DFT results

r2SCAN gives Ba2Zn7F18 [P-1] a hole mass (at 21° from b) of 5.0 m_e, a hole mass (at 25° from the normal to the ab plane) of 13 m_e and a hole mass (at 8° from the normal to the bc plane) of 19 m_e.
r2SCAN gives Co2ZnB [C2/m, no. 12] an elastic constant (C46) of -10.0 GPa.
r2SCAN predicts that Zr28CuC24 [R-3] (no spin) has a volume of 14.1 Å³/atom.
HSE06 + spin-orbit coupling gives the InGaSb (In content 37.5%)–InAlSb (In content 43.75%) heterointerface, strained to In0.125Al0.875Sb (110) an electron barrier from the first layer into the second of 0.577 eV, a hole barrier from the first layer into the second of 0.223 eV, a calculated first layer's gap of 0.295 eV and a calculated second layer's gap of 1.096 eV.
HSE06 predicts that Sr2ScSnO6 [Fm-3m] has a calculated band gap of 0.00 eV.
r2SCAN gives LiRh2Si2 [P4/mbm, no. 127] an energy of formation of -0.79 eV/atom.
HSE06 + spin-orbit coupling predicts that p-type carriers in LiPF6 (lithium hexafluorophosphate) [R-3, no. 148] (remark: The holes are so heavy that they may hop rather than move in bands, which the calculation assumes) has a Seebeck coefficient at 600 K (doping 1e+18 per cm³) of 942 μV/K, a Seebeck coefficient at 600 K (doping 1e+19 per cm³) of 744 μV/K, a Seebeck coefficient at 600 K (doping 1e+20 per cm³) of 545 μV/K and a Seebeck coefficient at 600 K (doping 1e+21 per cm³) of 346 μV/K.
r2SCAN predicts that LaFeIrSi2 [I-4m2, no. 119] has a lowest optical phonon at the zone centre (negative if imaginary) of 126.1 cm⁻¹.